{"formula": "La2Fe2Co15", "sg": "R-3m", "xc": "r²SCAN", "unit cell volume (hexagonal axes, 57 atoms) [Å³]": 758.1, "volume per atom [Å³]": 13.30}